With r2SCAN, we obtain for PtSr3 (P6_322) (remark: metallic, and in good metals electrons carry most of the heat) a bulk over shear modulus of 1.79, a longitudinal sound speed of 2.87 km/s, a transverse sound speed of 1.63 km/s, a mean sound speed of 1.81 km/s, a Debye temperature of 154 K and a minimum lattice thermal conductivity of 0.28 W/(m K). With r2SCAN, we obtain for AsNi3Zn2 (R-3m) (remark: metallic, and in good metals electrons carry most of the heat) a bulk over shear modulus of 2.80, a longitudinal sound speed of 5.25 km/s, a transverse sound speed of 2.58 km/s, a mean sound speed of 2.90 km/s, a Debye temperature of 372 K and a minimum lattice thermal conductivity of 1.1 W/(m K). With r2SCAN, we obtain for SrAl2C2 (P-3m1) a bulk over shear modulus of 1.13, a longitudinal sound speed of 8.27 km/s, a transverse sound speed of 5.27 km/s, a mean sound speed of 5.79 km/s, a Debye temperature of 713 K and a minimum lattice thermal conductivity of 1.8 W/(m K). Calculations on CuPtZn2 (Pmmn) with r2SCAN (remark: metallic, and in good metals electrons carry most of the heat) yield a bulk over shear modulus of 3.77, a longitudinal sound speed of 4.23 km/s, a transverse sound speed of 1.87 km/s, a mean sound speed of 2.11 km/s, a Debye temperature of 265 K and a minimum lattice thermal conductivity of 0.79 W/(m K). Calculations on AuNiZn (P2_1/m) with r2SCAN (remark: metallic, and in good metals electrons carry most of the heat) yield a bulk over shear modulus of 5.00, a longitudinal sound speed of 3.84 km/s, a transverse sound speed of 1.53 km/s, a mean sound speed of 1.73 km/s, a Debye temperature of 215 K and a minimum lattice thermal conductivity of 0.67 W/(m K). Calculations on GaInSe3 (Cc) with r2SCAN+rVV10 yield a bulk over shear modulus of 1.85, a longitudinal sound speed of 3.34 km/s, a transverse sound speed of 1.87 km/s, a mean sound speed of 2.08 km/s, a Debye temperature of 207 K and a minimum lattice thermal conductivity of 0.44 W/(m K). With r2SCAN, we obtain for RbNaLi6Si2O8 (C2/m) a bulk over shear modulus of 1.66, a longitudinal sound speed of 6.66 km/s, a transverse sound speed of 3.85 km/s, a mean sound speed of 4.27 km/s, a Debye temperature of 578 K and a minimum lattice thermal conductivity of 1.7 W/(m K). Calculations on InSb2Se (Cm) with r2SCAN+rVV10 (remark: metallic, and in good metals electrons carry most of the heat) yield a bulk over shear modulus of 1.84, a longitudinal sound speed of 2.98 km/s, a transverse sound speed of 1.68 km/s, a mean sound speed of 1.86 km/s, a Debye temperature of 181 K and a minimum lattice thermal conductivity of 0.38 W/(m K). Calculations on Se4SnTi (C2/m) with r2SCAN+rVV10 (remark: metallic, and in good metals electrons carry most of the heat) yield a bulk over shear modulus of 1.96, a longitudinal sound speed of 3.23 km/s, a transverse sound speed of 1.78 km/s, a mean sound speed of 1.99 km/s, a Debye temperature of 204 K and a minimum lattice thermal conductivity of 0.45 W/(m K). With r2SCAN, we obtain for GeNSc2 (R-3m) (remark: metallic, and in good metals electrons carry most of the heat) a bulk over shear modulus of 1.59, a longitudinal sound speed of 7.07 km/s, a transverse sound speed of 4.13 km/s, a mean sound speed of 4.58 km/s, a Debye temperature of 549 K and a minimum lattice thermal conductivity of 1.4 W/(m K). With r2SCAN, we obtain for Na4OBr2 (I4/mmm) a bulk over shear modulus of 1.67, a longitudinal sound speed of 4.14 km/s, a transverse sound speed of 2.39 km/s, a mean sound speed of 2.65 km/s, a Debye temperature of 285 K and a minimum lattice thermal conductivity of 0.65 W/(m K). With r2SCAN+U, we obtain for CuO16P4V3 (Pm) a bulk over shear modulus of 1.22, a longitudinal sound speed of 5.77 km/s, a transverse sound speed of 3.61 km/s, a mean sound speed of 3.97 km/s, a Debye temperature of 525 K and a minimum lattice thermal conductivity of 1.4 W/(m K). With r2SCAN+rVV10, we obtain for Ag2CuSiTe4 (I-4) (remark: metallic, and in good metals electrons carry most of the heat) a bulk over shear modulus of 4.88, a longitudinal sound speed of 3.39 km/s, a transverse sound speed of 1.36 km/s, a mean sound speed of 1.54 km/s, a Debye temperature of 151 K and a minimum lattice thermal conductivity of 0.37 W/(m K). Calculations on B4Fe3Mn (Pm) with r2SCAN (remark: metallic, and in good metals electrons carry most of the heat) yield a bulk over shear modulus of 1.28, a longitudinal sound speed of 8.13 km/s, a transverse sound speed of 5.03 km/s, a mean sound speed of 5.54 km/s, a Debye temperature of 817 K and a minimum lattice thermal conductivity of 2.5 W/(m K). Calculations on Sc6Cu5Si (Cmmm) with r2SCAN (remark: metallic, and in good metals electrons carry most of the heat) yield a bulk over shear modulus of 2.01, a longitudinal sound speed of 5.65 km/s, a transverse sound speed of 3.09 km/s, a mean sound speed of 3.45 km/s, a Debye temperature of 399 K and a minimum lattice thermal conductivity of 0.99 W/(m K). With r2SCAN, we obtain for V4GaC2 (Cmcm) (remark: metallic, and in good metals electrons carry most of the heat) a bulk over shear modulus of 1.84, a longitudinal sound speed of 7.72 km/s, a transverse sound speed of 4.33 km/s, a mean sound speed of 4.82 km/s, a Debye temperature of 642 K and a minimum lattice thermal conductivity of 1.8 W/(m K).